crystal & symmetry & theory & remark & stiffness matrix element C$_{44}$ [GPa] & stiffness matrix element C$_{55}$ [GPa] & stiffness matrix element C$_{66}$ [GPa] & stiffness matrix element C$_{15}$ [GPa] & stiffness matrix element C$_{25}$ [GPa] & stiffness matrix element C$_{35}$ [GPa] \\
\hline
Fe5C2 & C2/c & r²SCAN & elastically unstable & 133 & 116 & -6.6 & 12.2 & 13.0 & 4.2 \\